First-principles data

We ran r2SCAN meta-GGA on Nd2NCl3 (space group Pbcn, orthorhombic) and found that its elastic constant (C11) is 98.8 GPa, its elastic constant (C12) is 43.2 GPa, its elastic constant (C13) is 36.1 GPa, its elastic constant (C22) is 96.2 GPa, its elastic constant (C23) is 21.9 GPa and its elastic constant (C33) is 107 GPa.

When YLi2RbCl6 (space group R-3, rhombohedral) is calculated with HSE06 hybrid DFT, the theoretical band gap is 6.71 eV.

When Zn3S2Se (space group R3m, rhombohedral) ((0001) biaxial strain, ε = +4.5%) is calculated with DFT-LDA, the volume is 21.2 Å³/atom.

We ran r2SCAN meta-GGA on PtBaSeO6 (space group P312, trigonal) and found that its mean Bader charge (Ba) is 1.72 e, its mean Bader charge (Pt) is 1.65 e, its mean Bader charge (Se) is 2.79 e and its mean Bader charge (O) is -1.03 e.

When PdSc3Se (space group Cmcm, orthorhombic) is calculated with r2SCAN meta-GGA, the shear modulus is 36.7 GPa, the Young's modulus is 96.0 GPa, the Poisson ratio is 0.31, the density is 5.00 g/cm³, the hydrostatic bulk modulus is 82.7 GPa and the universal anisotropy index is 0.57.

When interstitial H in HoTaO4 (space group C2/c) is calculated with DD-RSH-CAM (remark: 4f levels left out), the transition level above valence band (+1/-1) is 4.96 eV and the transition level below conduction band (+1/-1) is 2.01 eV.

We ran r2SCAN meta-GGA on GaPd2Y3 (space group P4/mmm, tetragonal) and found that its nearest neighbours (Y–Pd) is 3.01 Å and its nearest neighbours (Y–Ga) is 3.09 Å.

We ran DFT (PBEsol) on K3RbZnAs2 (space group R3m) and found that its hole mass (harmonic mean over directions) is 1.994 m_e, its shear modulus (Hill average) is 7.81 GPa, its Young's modulus (Hill average) is 20.13 GPa, its elastic constant C11 is 28.75 GPa and its elastic constant C12 is 9.92 GPa.

We ran SOGGA on MoCl6 (space group P-31m) (at 1.5 GPa) and found that its theoretical smallest direct gap is 0.996 eV.

When CsH2PO3Se (space group Cm) is calculated with r2SCAN meta-GGA, the energy above hull is 8 meV/atom, the cohesive energy is 4.05 eV/atom and the density is 3.43 g/cm³.

We ran r²SCAN+rVV10 on C6H12ClNO2 (space group P21) and found that its nearest neighbours (H–O) is 1.01 Å, its nearest neighbours (H–N) is 1.03 Å, its nearest neighbours (C–H) is 1.09 Å, its nearest neighbours (C–O) is 1.22 Å and its nearest neighbours (H–Cl) is 1.96 Å.

When Cs3GeTe3 (space group C2/c, monoclinic) is calculated with r²SCAN+rVV10, the electron mass (at 12° from [101]) is 0.45 m_e, the electron mass (at 17° from [10−1]) is 0.88 m_e and the electron mass (along b) is 1.3 m_e.

When Ba2CaBi2 (space group Ibam) is calculated with r²SCAN+rVV10, the electron mass (along c) is 0.24 m_e, the electron mass (along b) is 0.38 m_e and the electron mass (along a) is 0.77 m_e.

When Ir4CaBa (space group F-43m, cubic) is calculated with r2SCAN meta-GGA, the bulk modulus is 153 GPa.

When Sn4Ir2La (space group Pnma, orthorhombic) is calculated with r2SCAN meta-GGA, the nearest neighbours (Ir–Sn) is 2.71 Å and the nearest neighbours (La–Sn) is 3.20 Å.

When the (211) face of Cd4Pt (space group Im-3m, cubic) is calculated with RPBE, the adsorption energy of H by RPBE is -0.33 eV, the adsorption energy of OH by RPBE is -0.11 eV and the adsorption energy of H less that of OH by RPBE is -0.22 eV.

We ran r2SCAN meta-GGA on PdCoZr4 (space group P4/mcc, tetragonal) and found that its formation energy is -0.33 eV/atom.

We ran r²SCAN+rVV10 on WKCsSe4 (space group P2_1/m, monoclinic) and found that its field gradient Vzz (Cs) is 2.09 ×10²¹ V/m², its field gradient's asymmetry (Cs) is 0.67, its quadrupole coupling size (Cs) is 0.174 MHz, its highest NQR line (Cs) is 0.035 MHz, its field gradient Vzz (K) is 1.21 ×10²¹ V/m² and its field gradient's asymmetry (K) is 0.66.

When BiTh (space group P6_3/mmc, hexagonal) is calculated with r²SCAN+SOC, the volume is 35.2 Å³/atom.

When SnC3Si6 (space group Cm) is calculated with DFT (PBEsol), the theoretical band gap is 0.00 eV.

When Ga2Cs2As2O (space group C2/m, monoclinic) (calculated at 300 K) is calculated with r²SCAN+rVV10, the median free path (heat carriers) is 26 nm, the median speed (heat carriers) is 1.8 km/s and the median lifetime (heat carriers) is 14 ps.

We ran r2SCAN meta-GGA on AlZnPt2Sr (space group I-4m2, tetragonal) and found that its states at the Fermi level per eV per atom of its element (Sr 4d) is 0.34, its states at the Fermi level per eV per atom of its element (Pt 5d) is 0.22, its states at the Fermi level per eV per atom of its element (Zn 3d) is 0.009 and its states at the Fermi level per eV per atom of its element (Al 3p) is 0.53.

We ran r²SCAN+SOC on LaAg2NaCl6 (space group R-3, rhombohedral) and found that its valence spin splitting is 0.00 meV, its valence spin splitting coefficient α is 0.00 eV Å, its conduction spin splitting is 0.00 meV and its conduction spin splitting coefficient α is 0.00 eV Å.

When Co2AlSi2(0001) on a CdSiAs2(110) substrate is calculated with r²SCAN+rVV10 (remark: this method failed a lab check: work of separation), the work of separation is 1.32 J/m².